Calculated properties

| Compound | Symmetry | Functional | Remark | Result |
|---|---|---|---|---|
| LaInTe₂ | Amm2 | r2SCAN + SOC | The undoped crystal's own electrons and holes change the coefficient by 10 μV/K or more up to 10¹⁹ per cm³ at 600 K and up to 10²⁰ at 900 K, and the second set's often at heavier doping and lower temperature too. Those values, of which some even have their sign reversed, hang on the gap, and on giving electrons and holes the same relaxation time. r2SCAN usually makes a gap too narrow. HSE06 gives these bands a gap of 0.41 eV | Seebeck tensor component S_cc at 300 K without doping -26 μV K⁻¹; Seebeck tensor component S_cc at 600 K without doping 1 μV K⁻¹; Seebeck tensor component S_cc at 900 K without doping 10 μV K⁻¹ |
| HgCd₂Se₃ | Cc | r2SCAN + SOC | The undoped crystal's own electrons and holes change the coefficient by 10 μV/K or more up to 10¹⁸ per cm³ at 600 K and up to 10¹⁹ at 900 K, and the second set's often at heavier doping and lower temperature too. Those values, of which some even have their sign reversed, hang on the gap, and on giving electrons and holes the same relaxation time. r2SCAN usually makes a gap too narrow. HSE06 gives these bands a gap of 0.81 eV | S (undoped, highest-σ direction, 300 K) -513 μV K⁻¹; S (undoped, highest-σ direction, 600 K) -251 μV K⁻¹; S (undoped, highest-σ direction, 900 K) -168 μV K⁻¹; Seebeck coeff. (intrinsic, 2nd most conductive direction, 300 K) -518 μV K⁻¹; Seebeck coeff. (intrinsic, 2nd most conductive direction, 600 K) -253 μV K⁻¹; Seebeck coeff. (intrinsic, 2nd most conductive direction, 900 K) -169 μV K⁻¹ |
| Ag₂HgSnSe₂S₂ | C2 | r2SCAN + SOC | The undoped crystal's own electrons and holes change the coefficient by 10 μV/K or more up to 10¹⁸ per cm³ at 300 K, up to 10¹⁹ at 600 K and up to 10²⁰ at 900 K, and the second set's often at heavier doping and lower temperature too. Those values, of which some even have their sign reversed, hang on the gap, and on giving electrons and holes the same relaxation time. r2SCAN usually makes a gap too narrow. HSE06 gives these bands a gap of 0.74 eV | S (undoped, highest-σ direction, 300 K) -286 μV K⁻¹; S (undoped, highest-σ direction, 600 K) -135 μV K⁻¹; S (undoped, highest-σ direction, 900 K) -92 μV K⁻¹; Seebeck coeff. (intrinsic, 2nd most conductive direction, 300 K) -275 μV K⁻¹; Seebeck coeff. (intrinsic, 2nd most conductive direction, 600 K) -130 μV K⁻¹; Seebeck coeff. (intrinsic, 2nd most conductive direction, 900 K) -90 μV K⁻¹ |
| Au2AsP2 | C2/m | r2SCAN + SOC | The undoped crystal's own electrons and holes change the coefficient by 10 μV/K or more up to 10²⁰ per cm³ at 300 K, up to 10²⁰ at 600 K and up to 10²⁰ at 900 K, and the second set's often at heavier doping and lower temperature too. Those values, of which some even have their sign reversed, hang on the overlap, and on giving electrons and holes the same relaxation time. r2SCAN can close a real gap. HSE06 gives these bands no gap | S (undoped, highest-σ direction, 300 K) -12 μV K⁻¹; S (undoped, highest-σ direction, 600 K) -11 μV K⁻¹; S (undoped, highest-σ direction, 900 K) -9 μV K⁻¹; Seebeck coeff. (intrinsic, 2nd most conductive direction, 300 K) 29 μV K⁻¹; Seebeck coeff. (intrinsic, 2nd most conductive direction, 600 K) 53 μV K⁻¹; Seebeck coeff. (intrinsic, 2nd most conductive direction, 900 K) 48 μV K⁻¹ |
| HgIn2Se4 | I-4 | r2SCAN + SOC | The undoped crystal's own electrons and holes change the coefficient by 10 μV/K or more up to 10¹⁸ per cm³ at 900 K, and the second set's often at heavier doping and lower temperature too. Those values hang on the gap, and on giving electrons and holes the same relaxation time. r2SCAN usually makes a gap too narrow. HSE06 gives these bands a gap of 1.33 eV | intrinsic S at 600 K -586 μV K⁻¹; intrinsic S at 900 K -392 μV K⁻¹ |
| InTe2Se | P21/m | r2SCAN + SOC | The undoped crystal's own electrons and holes change the coefficient by 10 μV/K or more up to 10²¹ per cm³ at 300 K, up to 10²¹ at 600 K and up to 10²¹ at 900 K, and the second set's often at heavier doping and lower temperature too. Those values, of which some even have their sign reversed, hang on the overlap, and on giving electrons and holes the same relaxation time. r2SCAN can close a real gap | intrinsic S at 300 K 0 μV K⁻¹; intrinsic S at 600 K 0 μV K⁻¹ |
| ordered AgIn₀.₅Al₀.₅Se₂ | I-4 | HSE06 + SOC | - | thermopower S (undoped, a direction, 900 K) -682 μV K⁻¹; Seebeck tensor component S_cc at 900 K without doping -672 μV K⁻¹ |
| AgAuTeSe3 | P21/m | r2SCAN + SOC | The undoped crystal's own electrons and holes change the coefficient by 10 μV/K or more up to 10¹⁹ per cm³ at 300 K, up to 10²⁰ at 600 K and up to 10²⁰ at 900 K, and the second set's often at heavier doping and lower temperature too. Those values hang on the overlap, and on giving electrons and holes the same relaxation time. r2SCAN can close a real gap. HSE06 gives these bands a gap of 0.28 eV | S (undoped, highest-σ direction, 300 K) -74 μV K⁻¹; S (undoped, highest-σ direction, 600 K) -82 μV K⁻¹; S (undoped, highest-σ direction, 900 K) -92 μV K⁻¹; Seebeck coeff. (intrinsic, 2nd most conductive direction, 300 K) 117 μV K⁻¹; Seebeck coeff. (intrinsic, 2nd most conductive direction, 600 K) 104 μV K⁻¹; Seebeck coeff. (intrinsic, 2nd most conductive direction, 900 K) 83 μV K⁻¹ |
| ScIrGe | Pnma | r2SCAN + SOC | The undoped crystal's own electrons and holes change the coefficient by 10 μV/K or more up to 10²¹ per cm³ at 300 K, up to 10²¹ at 600 K and up to 10²¹ at 900 K, and the second set's often at heavier doping and lower temperature too. Those values, of which some even have their sign reversed, hang on the overlap, and on giving electrons and holes the same relaxation time. HSE06 gives these bands no gap | thermopower S (undoped, a direction, 300 K) -56 μV K⁻¹; thermopower S (undoped, a direction, 600 K) -88 μV K⁻¹; thermopower S (undoped, a direction, 900 K) -102 μV K⁻¹; thermoelectric power of the undoped crystal parallel to the b axis at 300 K -21 μV K⁻¹; thermoelectric power of the undoped crystal parallel to the b axis at 600 K -30 μV K⁻¹; thermoelectric power of the undoped crystal parallel to the b axis at 900 K -26 μV K⁻¹ |
| ScNbNi₂Sn₂ | R3m | r2SCAN + SOC | The undoped crystal's own electrons and holes change the coefficient by 10 μV/K or more up to 10¹⁹ per cm³ at 600 K and up to 10²⁰ at 900 K, and the second set's often at heavier doping and lower temperature too. Those values, of which some even have their sign reversed, hang on the gap, and on giving electrons and holes the same relaxation time. HSE06 gives these bands a gap of 0.60 eV | thermopower S (undoped, a direction, 300 K) -98 μV K⁻¹; thermopower S (undoped, a direction, 600 K) -84 μV K⁻¹; thermopower S (undoped, a direction, 900 K) -69 μV K⁻¹; Seebeck tensor component S_cc at 300 K without doping -888 μV K⁻¹; Seebeck tensor component S_cc at 600 K without doping -547 μV K⁻¹; Seebeck tensor component S_cc at 900 K without doping -391 μV K⁻¹ |
| AgRhGeS₄ | Imma | r2SCAN + SOC | The undoped crystal's own electrons and holes change the coefficient by 10 μV/K or more up to 10¹⁹ per cm³ at 900 K, and the second set's often at heavier doping and lower temperature too. Those values hang on the gap, and on giving electrons and holes the same relaxation time. r2SCAN usually makes a gap too narrow. HSE06 gives these bands a gap of 1.52 eV | thermopower S (undoped, a direction, 600 K) -718 μV K⁻¹; thermopower S (undoped, a direction, 900 K) -521 μV K⁻¹; thermoelectric power of the undoped crystal parallel to the b axis at 600 K -20 μV K⁻¹; thermoelectric power of the undoped crystal parallel to the b axis at 900 K -167 μV K⁻¹; Seebeck tensor component S_cc at 600 K without doping -493 μV K⁻¹; Seebeck tensor component S_cc at 900 K without doping -357 μV K⁻¹ |
| PrAuGe | P6₃mc | HSE06 | - | intrinsic S at 300 K -10 μV K⁻¹; intrinsic S at 600 K -13 μV K⁻¹; intrinsic S at 900 K -12 μV K⁻¹ |
| ordered Na₀.₅Li₂.₅Sn₂ | R3m | r2SCAN + SOC | The undoped crystal's own electrons and holes change the coefficient by 10 μV/K or more up to 10²¹ per cm³ at 300 K, up to 10²¹ at 600 K and up to 10²¹ at 900 K, and the second set's often at heavier doping and lower temperature too. Those values, of which some even have their sign reversed, hang on the overlap, and on giving electrons and holes the same relaxation time. r2SCAN can close a real gap. HSE06 gives these bands no gap | intrinsic S at 300 K -11 μV K⁻¹; intrinsic S at 600 K -20 μV K⁻¹; intrinsic S at 900 K -25 μV K⁻¹ |
| ScPtP | Pnma | r2SCAN + SOC | The undoped crystal's own electrons and holes change the coefficient by 10 μV/K or more up to 10²⁰ per cm³ at 300 K, up to 10²¹ at 600 K and up to 10²¹ at 900 K, and the second set's often at heavier doping and lower temperature too. Those values, of which some even have their sign reversed, hang on the overlap, and on giving electrons and holes the same relaxation time. r2SCAN can close a real gap. HSE06 gives these bands no gap | intrinsic S at 300 K -4 μV K⁻¹; intrinsic S at 600 K -10 μV K⁻¹; intrinsic S at 900 K -15 μV K⁻¹ |
| MgCuP | Pnma | r2SCAN + SOC | The undoped crystal's own electrons and holes change the coefficient by 10 μV/K or more up to 10¹⁸ per cm³ at 300 K, up to 10¹⁹ at 600 K and up to 10²⁰ at 900 K, and the second set's often at heavier doping and lower temperature too. Those values, of which some even have their sign reversed, hang on the gap, and on giving electrons and holes the same relaxation time. r2SCAN usually makes a gap too narrow. HSE06 gives these bands a gap of 0.50 eV | intrinsic S at 300 K 12 μV K⁻¹; intrinsic S at 600 K -3 μV K⁻¹; intrinsic S at 900 K -10 μV K⁻¹ |
| ScSb3Te6 | R-3m | r2SCAN + SOC | The undoped crystal's own electrons and holes change the coefficient by 10 μV/K or more up to 10¹⁸ per cm³ at 600 K and up to 10¹⁹ at 900 K, and the second set's often at heavier doping and lower temperature too. Those values, of which some even have their sign reversed, hang on the gap, and on giving electrons and holes the same relaxation time. r2SCAN usually makes a gap too narrow. HSE06 gives these bands a gap of 0.87 eV | intrinsic S at 300 K 9 μV K⁻¹; intrinsic S at 600 K -35 μV K⁻¹; intrinsic S at 900 K -53 μV K⁻¹ |
| KTiPSe₅ | C2/m | HSE06 + SOC | - | S (undoped, highest-σ direction, 900 K) -656 μV K⁻¹; Seebeck coeff. (intrinsic, 2nd most conductive direction, 900 K) 991 μV K⁻¹; Seebeck coefficient S of the undoped material at 900 K along the principal axis of lowest conductivity 284 μV K⁻¹ |
| BaSi | Cmcm | r2SCAN + SOC | The undoped crystal's own electrons and holes change the coefficient by 10 μV/K or more up to 10²⁰ per cm³ at 300 K, up to 10²⁰ at 600 K and up to 10²¹ at 900 K, and the second set's often at heavier doping and lower temperature too. Those values, of which some even have their sign reversed, hang on the overlap, and on giving electrons and holes the same relaxation time. r2SCAN can close a real gap. HSE06 gives these bands no gap | Seebeck tensor component S_cc at 300 K without doping 3 μV K⁻¹; Seebeck tensor component S_cc at 600 K without doping 11 μV K⁻¹; Seebeck tensor component S_cc at 900 K without doping 13 μV K⁻¹ |